- BaAu2SiSe3S in P1: r²SCAN and r²SCAN+rVV10 refractive indices for light polarised (at θ = 30° from z and φ = 86° from x) 2.438, refractive indices for light polarised (at θ = 60° from z and φ = −84° from x) 2.541, refractive indices for light polarised (at θ = 86° from z and φ = −177° from x) 2.719
- Ge2 O7 Sc1 Y1 in C2: r2SCAN meta-GGA refractive indices for light polarised (at θ = 15° from z and φ = 180° from x) 1.839, refractive indices for light polarised (along b) 1.862, refractive indices for light polarised (at θ = 75° from z and φ = 0° from x) 1.885
- Mg2Cd3TeS4 in I-4m2: r²SCAN and r²SCAN+rVV10 refractive indices for light polarised (across c) 2.291, refractive indices for light polarised (along c) 2.246
- Zn2SeS in P-4m2: r2SCAN meta-GGA refractive indices for light polarised (across c) 2.428, refractive indices for light polarised (along c) 2.426
- Ge1 K1 La1 Se4 in P21: r2SCAN meta-GGA refractive indices for light polarised (at θ = 3° from z and φ = 0° from x) 2.097, refractive indices for light polarised (along b) 2.407, refractive indices for light polarised (at θ = 87° from z and φ = 180° from x) 2.417
- Al2 Cu2 S1 Te3 in C2: r²SCAN and r²SCAN+rVV10 refractive indices for light polarised (along b) 2.837, refractive indices for light polarised (at θ = 72° from z and φ = 0° from x) 2.842, refractive indices for light polarised (at θ = 18° from z and φ = 180° from x) 2.851
- As1 Be2 P3 Si2 in C2: r2SCAN meta-GGA refractive indices for light polarised (at θ = 3° from z and φ = 0° from x) 2.975, refractive indices for light polarised (along b) 2.985, refractive indices for light polarised (at θ = 87° from z and φ = 180° from x) 3.010
- Mg3GeTe4 in I-42m: r2SCAN meta-GGA refractive indices for light polarised (across c) 2.577, refractive indices for light polarised (along c) 2.520
- O11 Zr6 in Pmm2: r2SCAN meta-GGA refractive indices for light polarised (along a) 2.667, refractive indices for light polarised (along b) 2.723, refractive indices for light polarised (along c) 2.313
- wurtzite MgTe: r2SCAN meta-GGA refractive indices for light polarised (across c) 2.219, refractive indices for light polarised (along c) 2.241
- ordered W0.25Mo0.75S2 in P-6m2: r2SCAN meta-GGA refractive indices for light polarised (across c) 3.785, refractive indices for light polarised (along c) 2.385
- Ge1 Na1 Nd3 S7 in P63: r2SCAN meta-GGA refractive indices for light polarised (across c) 2.535, refractive indices for light polarised (along c) 2.566